r²SCAN gives SnRbFrO3 (C2/c) a mean Bader charge (Fr) of 0.85 e, a mean Bader charge (Rb) of 0.84 e, a mean Bader charge (Sn) of 2.36 e and a mean Bader charge (O) of -1.35 e.

r²SCAN gives SnZnRuCo (F-43m) a mean Bader charge (Co) of -0.07 e, a mean Bader charge (Ru) of -0.77 e, a mean Bader charge (Zn) of 0.36 e and a mean Bader charge (Sn) of 0.48 e.

r2SCAN+U predicts that Mn3Ag2Cl8 (R-3m) has a mean Bader charge (Ag) of 0.65 e, a mean Bader charge (Mn) of 1.46 e and a mean Bader charge (Cl) of -0.71 e.

r²SCAN predicts that CaAu5In (I-4m2) has a mean Bader charge (Ca) of 1.49 e, a mean Bader charge (Au) of -0.47 e and a mean Bader charge (In) of 0.87 e.

r²SCAN predicts that V2MnB2 (Immm) has a mean Bader charge (V) of 1.11 e, a mean Bader charge (Mn) of 0.00 e and a mean Bader charge (B) of -1.11 e.

r²SCAN gives Ga8AuPd2 (C2/m) a mean Bader charge (Pd) of -0.82 e, a mean Bader charge (Au) of -0.89 e and a mean Bader charge (Ga) of 0.32 e.

r2SCAN+U gives GdCrF6 (R-3) a mean Bader charge (Gd) of 2.39 e, a mean Bader charge (Cr) of 2.09 e and a mean Bader charge (F) of -0.75 e.

r2SCAN+U gives IrNiSr3O6 (R-3c) a mean Bader charge (Sr) of 1.59 e, a mean Bader charge (Ni) of 1.22 e, a mean Bader charge (Ir) of 1.61 e and a mean Bader charge (O) of -1.27 e.

r2SCAN+rVV10 gives C23H24Cl2CoN5O2P (P1) a mean Bader charge (Cl) of -0.71 e.

r2SCAN+rVV10 gives BeHgTe2 (Pmc2_1) a mean Bader charge (Hg) of 0.16 e, a mean Bader charge (Be) of 1.55 e and a mean Bader charge (Te) of -0.86 e.

r²SCAN predicts that AgPd6Ba2B (R-3m) has a mean Bader charge (Ba) of 1.27 e, a mean Bader charge (Pd) of -0.41 e, a mean Bader charge (Ag) of -0.33 e and a mean Bader charge (B) of 0.23 e.

r²SCAN predicts that Sc2IrPt3Ge4 (P-4m2) has a mean Bader charge (Sc) of 1.67 e, a mean Bader charge (Ir) of -0.87 e, a mean Bader charge (Pt) of -1.25 e and a mean Bader charge (Ge) of 0.32 e.

r²SCAN predicts that TiPuNa2Se4 (P2/m) has a mean Bader charge (Na) of 0.86 e, a mean Bader charge (Pu) of 1.72 e, a mean Bader charge (Ti) of 1.59 e and a mean Bader charge (Se) of -1.26 e.

r2SCAN+rVV10 predicts that RhNbTe2 (P2_1/c) has a mean Bader charge (Rh) of -0.62 e, a mean Bader charge (Nb) of 1.25 e and a mean Bader charge (Te) of -0.32 e.

r2SCAN+rVV10 gives C12H17ClO3 (P-1) a mean Bader charge (C) of 0.22 e, a mean Bader charge (H) of 0.08 e, a mean Bader charge (O) of -1.20 e and a mean Bader charge (Cl) of -0.33 e.

r2SCAN+rVV10 gives In2LaCsCl6 (R3) a mean Bader charge (Cs) of 0.87 e, a mean Bader charge (La) of 2.11 e, a mean Bader charge (In) of 0.79 e and a mean Bader charge (Cl) of -0.76 e.

r²SCAN predicts that HfBiGe2O8 (I-4m2) has a mean Bader charge (Bi) of 2.36 e, a mean Bader charge (Hf) of 2.81 e, a mean Bader charge (Ge) of 2.46 e and a mean Bader charge (O) of -1.26 e.

r²SCAN predicts that Zr3NbV8 (R3m) has a mean Bader charge (Zr) of 1.03 e, a mean Bader charge (Nb) of 0.15 e and a mean Bader charge (V) of -0.41 e.

r²SCAN gives Al3AuNi2Zr3 (P-62m) a mean Bader charge (Zr) of 1.50 e, a mean Bader charge (Ni) of -2.35 e, a mean Bader charge (Au) of -3.30 e and a mean Bader charge (Al) of 1.16 e.

r²SCAN predicts that SnRh4La2Ge3 (P-4m2) has a mean Bader charge (La) of 1.60 e, a mean Bader charge (Rh) of -0.85 e, a mean Bader charge (Sn) of 0.34 e and a mean Bader charge (Ge) of -0.05 e.

r2SCAN+rVV10 predicts that SnZr4Te5 (C2/m) has a mean Bader charge (Zr) of 1.61 e, a mean Bader charge (Sn) of -1.53 e and a mean Bader charge (Te) of -0.99 e.

r2SCAN+rVV10 predicts that CsAgLaBr6 (C2) has a mean Bader charge (Cs) of 0.87 e, a mean Bader charge (Ag) of 0.66 e, a mean Bader charge (La) of 2.02 e and a mean Bader charge (Br) of -0.59 e.

r2SCAN+U+rVV10 gives CrCoCl6 (C2) a mean Bader charge (Co) of 1.22 e, a mean Bader charge (Cr) of 1.65 e and a mean Bader charge (Cl) of -0.48 e.

r²SCAN gives Zn3GdAs3 (P6_3/mmc) a mean Bader charge (Gd) of 1.70 e, a mean Bader charge (Zn) of 0.59 e and a mean Bader charge (As) of -1.16 e.

r²SCAN predicts that RuAs4 (P-1) has a mean Bader charge (Ru) of 0.07 e and a mean Bader charge (As) of -0.02 e.

r²SCAN gives Rh2ScGe (Cmcm) a mean Bader charge (Sc) of 1.61 e, a mean Bader charge (Rh) of -0.86 e and a mean Bader charge (Ge) of 0.11 e.

r²SCAN gives FeWNb14 (P4/mmm) a mean Bader charge (Nb) of 0.12 e, a mean Bader charge (W) of -0.99 e and a mean Bader charge (Fe) of -0.71 e.

r2SCAN+U gives OsMnRaO6 (C2) a mean Bader charge (Ra) of 1.75 e, a mean Bader charge (Mn) of 2.00 e, a mean Bader charge (Os) of 2.54 e and a mean Bader charge (O) of -1.05 e.

r²SCAN predicts that HfCuB (Cmcm) has a mean Bader charge (Hf) of 1.63 e, a mean Bader charge (Cu) of -0.49 e and a mean Bader charge (B) of -1.14 e.

r²SCAN predicts that Au2La3N (C2/c) has a mean Bader charge (La) of 1.55 e, a mean Bader charge (Au) of -1.47 e and a mean Bader charge (N) of -1.71 e.

r2SCAN+U gives V2MgO4 (Cm) a mean Bader charge (Mg) of 1.75 e, a mean Bader charge (V) of 1.93 e and a mean Bader charge (O) of -1.40 e.

r²SCAN predicts that Al4Zn3AgCa2 (P-4m2) has a mean Bader charge (Ca) of 1.38 e, a mean Bader charge (Ag) of -1.41 e, a mean Bader charge (Zn) of -1.41 e and a mean Bader charge (Al) of 0.72 e.